Simulation summary

C4H2N5O6Rb (Pc, #7) by r²SCAN+rVV10 → n(Rb 4p) per atom summed over filled states 6.0, occupied Rb 4p band center relative to the valence band maximum -8.09 eV, n(C 2p) per atom summed over filled states 2.1, occupied C 2p band center relative to the valence band maximum -4.85 eV, n(O 2p) per atom summed over filled states 4.5, occupied O 2p band center relative to the valence band maximum -3.17 eV
Ag-Sn-Bi compound AgSn2Bi (P21/m, #11) by OFR2 (remark: doubtful: it includes the strain energy of another functional's geometry) → ΔEf 0.11 eV atom⁻¹
gadolinium vanadium oxide (GdVO4) (I41/amd, #141), biaxial ε∥ = -1.5%, (100) plane by GGA-PBEsol → electron band mass 1.01 m_0
Sr-Ca-Pd-Ag compound SrCaPdAg (Amm2, #38) by r²SCAN → reflectance at 450 nm 49 %, reflectance at 550 nm 58 %, reflectance at 633 nm 62 %, reflectance at 650 nm 62 %
Sr-Cu-Ga compound SrCu4Ga4 (I4/m, #87) by r²SCAN → ε″ (interband, 0.5 eV) 32, ε″ (interband, 0.75 eV) 40, ε″ (interband, 1 eV) 38, ε″ (interband, 1.25 eV) 41, ε″ (interband, 1.5 eV) 42, ε″ (interband, 2 eV) 31
Cr (Pm-3n, #223), (111) surface, outermost layer 3 Cr, subsurface Cr and, on the other side, outermost layer Cr, subsurface 3 Cr by r²SCAN → mean E_surf 3.93 J m⁻², azimuthally averaged mean surface stress (tensile > 0) 3.3 N/m [measured: Cr (Im-3m): mean surface energy = 2.3 J/m² (at the melting point)]
Ti-Ta-Mn compound TiTaMn (I4mm, #107) by HISS → calculated energy gap 0.00 eV
barium lanthanum yttrium oxide (Ba3LaY3O9) (R3, #146) by MACE-MPA-0+D3(BJ) (machine-learned potential) → ΔEf -3.36 eV atom⁻¹
magnesium cadmium oxide (Mg2CdO3) (P-3m1, #164), O-site F, Wyckoff position 1b at (0, 0, 0.5) by r²SCAN with HSE06 band edges (remark: further charges may be stable) → (+/0) thermodynamic transition level above the valence band edge 3.62 eV, (+/0) thermodynamic transition level below the conduction band edge 0.03 eV
MgSb4Te7 (P-3m1) by r²SCAN+rVV10 → average volume per atom 31.9 A^3/atom
titanium iron platinum antimonide (Ti2FePtSb2) (I-42d, #122), Ti vacancy by r²SCAN with HSE06 band edges → ZPL (h⁺ capture at q = -3) 0.97 eV, relaxation energy for hole capture in charge state -3 0.22 eV, mean phonon energy of the q → q + 1 hole-capture transition with q = -3 28 meV, luminescence band maximum for radiative capture of a hole by the defect with charge -3 0.75 eV
indium nitride (In3N) (Pm-3m, #221) by HSE → average volume per atom 26.5 A^3/atom
BaMn(BO3)2 (R-3, #148) by r²SCAN+U → ΔEf -2.63 eV atom⁻¹
NiSi(BO3)2 (R-3, #148), T/K = 600 by r²SCAN+U → lattice thermal conductivity κL 11 W m-1 K-1, isotope-pure lattice thermal conductivity (LTC) 11 W m-1 K-1, lattice thermal conductivity κL for 100 nm grains 8.3 W m-1 K-1, thermal diffusivity α (lattice only) 2.6 mm²/s, volumetric heat capacity at constant volume 4.20 MJ/(m³ K), heat-capacity-weighted relative anharmonic linewidth (% of phonon frequency) 1.8
lead tin telluride (PbSnTe2) (P-1, #2), ordered variant in P-1 by r²SCAN+rVV10 (remark: doubtful: it includes the strain energy of another functional's geometry) → energy per atom referenced to the Amm2 atomic arrangement 2.372 meV/atom
Ni2Se3 (R-3) by r²SCAN → electronic density of states near the Fermi level (within about 0.2 eV) 0.541 states/eV per atom